Simulation summary

| crystal | space group | method | result |
|---|---|---|---|
| Ti3Mo2Ge3C8 | P3m1, trigonal | BEEF-vdW | unit cell volume (16 atoms) 206.9 Å³ |
| KIrF6 | R-3, rhombohedral | DFT (r2SCAN) | cell volume V (hexagonal axes, 24 atoms) 349.9 Å³ |
| K2PbSnAs2 | P3m1, trigonal | DFT (r2SCAN) | volume of the unit cell (Z = 1) 194.9 Å³ |
| PbB4O7 | Pmn2_1, orthorhombic | r²SCAN+rVV10 | unit-cell volume 203.5 Å³; number of atoms in the cell 24 |
| Ba6Zn7F26 | C2/m | DFT (r2SCAN) | conventional cell volume (Z = 2) 1099 Å³ |
| Ta2V2CrRh | P-1 | r²SCAN+rVV10 | cell volume 174.7 Å³; number of formula units Z 2 |
| Cu3Ag3Sn2Bi2 | Pm | DFT (r2SCAN) | unit-cell volume (Z = 1) 201.7 Å³ |
| NiAs-type NiTe | - | r²SCAN+rVV10 | cell volume 72.26 Å³; number of atoms in the cell 4 |
| Sr2MgPbS4 | P2/m, monoclinic | PET-OMAD-S (machine-learned potential) | unit cell volume 193.7 Å³; number of formula units Z 1 |
| SrZrPd2Bi2 | R3m, rhombohedral | PET-OMAD-S (machine-learned potential) | unit cell volume (hexagonal axes) 445.7 Å³; number of atoms in the cell 18 |
| Er2Fe3Si5 | P4/mnc | DFT (r2SCAN) | cell volume (40 atoms) 572.4 Å³ |
| Cs2SnCl6 | I4/mmm, tetragonal | DFT (r2SCAN) | unit cell volume 576.0 Å³; number of formula units Z 2 |